{"formula": "Ba₆SrMg₅", "sg": "Immm, No. 71", "xc": "r2SCAN", "imaginary part of the interband dielectric function at 3 eV": 7.5, "imaginary part of the interband dielectric function at 5 eV": 1.8}
{"formula": "Mg₃PtAl₃Sn₂", "sg": "P6̄2m, No. 189", "xc": "r2SCAN", "imaginary part of the interband dielectric function at 0.5 eV": 12, "imaginary part of the interband dielectric function at 0.75 eV": 13, "imaginary part of the interband dielectric function at 1 eV": 7.5, "imaginary part of the interband dielectric function at 1.25 eV": 16, "imaginary part of the interband dielectric function at 1.5 eV": 26, "imaginary part of the interband dielectric function at 2 eV": 41}
{"formula": "Mg₆InGa₅", "sg": "Immm, No. 71", "xc": "r2SCAN", "imaginary part of the interband dielectric function at 0.5 eV": 31, "imaginary part of the interband dielectric function at 0.75 eV": 11, "imaginary part of the interband dielectric function at 1 eV": 38, "imaginary part of the interband dielectric function at 1.25 eV": 25, "imaginary part of the interband dielectric function at 1.5 eV": 11, "imaginary part of the interband dielectric function at 2 eV": 20}
{"formula": "BaSr₄Al₉", "sg": "R3̄m, No. 166", "xc": "r2SCAN", "imaginary part of the interband dielectric function at 0.5 eV": 53, "imaginary part of the interband dielectric function at 0.75 eV": 45, "imaginary part of the interband dielectric function at 1 eV": 35, "imaginary part of the interband dielectric function at 1.25 eV": 25, "imaginary part of the interband dielectric function at 1.5 eV": 22, "imaginary part of the interband dielectric function at 2 eV": 21}
{"formula": "Y₄Pd₁₅Bi", "sg": "P4/mmm, No. 123", "xc": "r2SCAN", "imaginary part of the interband dielectric function at 3 eV": 20, "imaginary part of the interband dielectric function at 5 eV": 9.5}
{"formula": "PtAuGa2", "sg": "C2/m", "xc": "r2SCAN", "imaginary part of the interband dielectric function at 3 eV": 10, "imaginary part of the interband dielectric function at 5 eV": 7.4}
{"formula": "CaAuSb", "sg": "P6₃mc, No. 186", "xc": "r2SCAN", "imaginary part of the interband dielectric function at 0.5 eV": 6.4, "imaginary part of the interband dielectric function at 0.75 eV": 5.8, "imaginary part of the interband dielectric function at 1 eV": 6.2, "imaginary part of the interband dielectric function at 1.25 eV": 6.5, "imaginary part of the interband dielectric function at 1.5 eV": 6.4, "imaginary part of the interband dielectric function at 2 eV": 30}
{"formula": "RhZn₂", "sg": "I4₁/amd, No. 141", "xc": "r2SCAN", "imaginary part of the interband dielectric function at 0.5 eV": 72, "imaginary part of the interband dielectric function at 0.75 eV": 35, "imaginary part of the interband dielectric function at 1 eV": 22, "imaginary part of the interband dielectric function at 1.25 eV": 18, "imaginary part of the interband dielectric function at 1.5 eV": 21, "imaginary part of the interband dielectric function at 2 eV": 13}
{"formula": "Ni₈Ru", "sg": "I4/mmm, No. 139", "xc": "r2SCAN", "imaginary part of the interband dielectric function at 0.5 eV": 75, "imaginary part of the interband dielectric function at 0.75 eV": 54, "imaginary part of the interband dielectric function at 1 eV": 54, "imaginary part of the interband dielectric function at 1.25 eV": 49, "imaginary part of the interband dielectric function at 1.5 eV": 39, "imaginary part of the interband dielectric function at 2 eV": 26}
{"formula": "BaPtZn₂", "sg": "Cmcm, No. 63", "xc": "r2SCAN", "imaginary part of the interband dielectric function at 3 eV": 7.6, "imaginary part of the interband dielectric function at 5 eV": 3.7}
{"formula": "YRhAu2", "sg": "I-4m2", "xc": "r2SCAN", "imaginary part of the interband dielectric function at 0.5 eV": 3.9, "imaginary part of the interband dielectric function at 0.75 eV": 13, "imaginary part of the interband dielectric function at 1 eV": 17, "imaginary part of the interband dielectric function at 1.25 eV": 20, "imaginary part of the interband dielectric function at 1.5 eV": 26, "imaginary part of the interband dielectric function at 2 eV": 26}
{"formula": "LaYPd6", "sg": "P4/mmm", "xc": "r2SCAN", "imaginary part of the interband dielectric function at 0.5 eV": 12, "imaginary part of the interband dielectric function at 0.75 eV": 2.5, "imaginary part of the interband dielectric function at 1 eV": 1.2, "imaginary part of the interband dielectric function at 1.25 eV": 0.91, "imaginary part of the interband dielectric function at 1.5 eV": 3.8, "imaginary part of the interband dielectric function at 2 eV": 17}